compound & symmetry & functional & remark & result \\
\hline
orthorhombic Ta$_{2}$O$_{5}$ & Cmmm & GGA-PBEsol & - & unit cell volume 192.8 Å³; number of formula units Z 2; volume per atom 13.77 Å³ \\
hexagonal Ti$_{3}$Ni$_{3}$Ge$_{2}$Si & P$\bar{6}$ & r²SCAN & - & unit cell volume (9 atoms) 121.2 Å³; volume per atom 13.47 Å³ \\
GdRh & Pm-3m & B3LYP & - & unit cell volume (2 atoms) 42.92 Å³ \\
rhombohedral CdZnSSe & R3m & PET-OMat-S (machine-learned potential) & - & unit cell volume (hexagonal axes) 595.9 Å³; number of formula units Z 6 \\
Sr3HfPb2O9 & Cmmm & SevenNet-0 (machine-learned potential) & - & unit cell volume (30 atoms) 458.0 Å³; volume per atom 15.27 Å³ \\
orthorhombic Pb$_{4}$Sn$_{2}$S$_{2}$TeSe$_{3}$ & Amm2 & r²SCAN & - & unit cell volume 710.4 Å³; number of formula units Z 2 \\
tetragonal ordered CaHf$_{0.5}$Ti$_{0.5}$Sb & P$\bar{4}$m2 & r²SCAN & - & unit cell volume 152.5 Å³; number of atoms in the cell 6; volume per atom 25.41 Å³ \\
Lu2Br3 & C2/m & r²SCAN+rVV10 & - & unit cell volume (20 atoms) 595.6 Å³ \\
orthorhombic Nb$_{5}$W$_{3}$ & Cmmm & GGA-PBEsol & - & unit cell volume 266.7 Å³; number of atoms in the cell 16 \\
BaYCuSe3 & P21/m & r²SCAN+rVV10 & - & unit cell volume (Z = 2) 320.3 Å³ \\
MgAs4 & P41212 & r²SCAN+rVV10 & - & unit cell volume 462.6 Å³; number of atoms in the cell 20 \\
orthorhombic MoAu$_{5}$ & Cmmm & GGA-PBEsol & not the ground state & unit cell volume (12 atoms) 202.2 Å³ \\
In5GaP3Sb3 & P3m1 & SG4 & - & unit cell volume 344.5 Å³; number of atoms in the cell 12 \\
orthorhombic Zn$_{2}$SSe & Pmn2$_{1}$ & PET-OMat-S (machine-learned potential) & - & unit cell volume 174.8 Å³; number of formula units Z 2 \\
orthorhombic K$_{2}$BiVO$_{6}$ & Pnma & r²SCAN & - & unit cell volume 683.6 Å³; number of formula units Z 4; volume per atom 17.09 Å³ \\
ZrTi2Ga5 & I4/mmm & r²SCAN & - & unit cell volume (16 atoms) 259.7 Å³ \\